DFT results

At the r2SCAN+rVV10 level, Sc$_5$Bi$_4$ [I4/m, #87] shows a unit-cell volume (18 atoms) of 530.6 Å³.
According to r2SCANh, Li$_2$BaSnS$_4$ [I$\bar{4}$2m, #121] has a conventional cell volume (Z = 2) of 382.2 Å³.
According to r2SCAN meta-GGA, SrMnSbO$_6$ [P312, #149] has a unit cell volume of 122.4 Å³ and a number of atoms in the cell of 9.
At the r2SCAN meta-GGA level, Sc$_2$Ni$_3$Sn$_2$ [Cm, #8] shows a cell volume (14 atoms) of 234.7 Å³.
According to r2SCAN meta-GGA, Ca2Fe2Ge2C [C2/m] has a cell volume V of 240.1 Å³ and a number of formula units Z of 2.
At the PET-OMat-S (machine-learned potential) level, NiCuSn [P3m1] shows a conventional cell volume of 47.97 Å³ and a number of formula units Z of 1.
At the r2SCAN meta-GGA level, Ti5Cu [Cmmm] shows a unit cell volume of 194.1 Å³ and a number of atoms in the cell of 12.
According to r2SCAN meta-GGA, MoSeI [F$\bar{4}$3m, #216] has a unit-cell volume (48 atoms) of 1196 Å³ and a volume per atom of 24.92 Å³.
At the DFT (PBEsol) level, ZrSn$_3$O$_8$ [Cm, #8] shows a unit cell volume of 343.3 Å³, a number of atoms in the cell of 24 and a volume per atom of 14.30 Å³.
At the r2SCAN+rVV10 level, Sr$_8$As$_5$Cl [I$\bar{4}$, #82] shows a unit-cell volume (Z = 2) of 834.1 Å³.
At the DFT-LDA level, B2 ZrRu shows a cell volume V of 33.22 Å³ and a number of formula units Z of 1.
According to DFT (PBEsol), La$_2$PdN$_2$ [I4/mmm, #139] has a unit cell volume of 173.0 Å³, a number of formula units Z of 2 and a volume per atom of 17.30 Å³.
According to r2SCAN meta-GGA, Y$_3$ZnIn$_2$ [P$\bar{3}$m1, #164] has a conventional cell volume of 303.4 Å³ and a number of formula units Z of 2.
According to DFT (PBEsol), chalcopyrite CuInTe$_2$ has a unit cell volume (16 atoms) of 473.0 Å³ and a volume per atom of 29.56 Å³.
At the DFT (PBEsol) level, V$_8$N [Fm$\bar{3}$m, #225] shows a unit cell volume of 449.0 Å³ and a number of atoms in the cell of 36.
At the r2SCAN meta-GGA level, PdPt$_{14}$Cu [Amm2, #38] shows a unit-cell volume (32 atoms) of 483.2 Å³.
According to DFT (PBEsol), BaMn$_2$Sn$_2$ [I4/mmm, #139] has a cell volume of 243.8 Å³ and a number of formula units Z of 2.
According to rVV10, SiS$_2$F$_5$ [C2/m, #12] has a cell volume V of 234.6 Å³, a number of formula units Z of 2 and a volume per atom of 14.66 Å³.
According to r2SCAN meta-GGA, HfNbInC [P$\bar{3}$m1, #164] has a volume of the conventional unit cell of 133.4 Å³, a number of atoms in the cell of 8 and a volume per atom of 16.67 Å³.
According to r2SCAN meta-GGA, K$_2$Ba(SO$_4$)$_2$ [R$\bar{3}$m, #166] has a unit cell volume (hexagonal axes) of 569.8 Å³ and a number of atoms in the cell of 39.
According to r2SCAN meta-GGA, AgTe$_3$ [Im$\bar{3}$m, #229] has a cell volume V (Z = 2) of 228.5 Å³ and a volume per atom of 28.56 Å³.
At the EAM (force field) level, Ti6MoCu [Pmmm] (remark: doubtful: it relaxed to a cell whose proportions differ from the given one's by over 8%) shows a unit cell volume (8 atoms) of 133.8 Å³ and a volume per atom of 16.72 Å³.
According to SevenNet-0 (machine-learned potential), SiGeO$_4$ [I4$_1$md, #109] has a cell volume V of 212.5 Å³, a number of formula units Z of 4 and a volume per atom of 8.853 Å³.
At the PET-OMAD-S (machine-learned potential) level, MgY2O4 [Imma] shows a unit cell volume of 386.4 Å³ and a number of atoms in the cell of 28.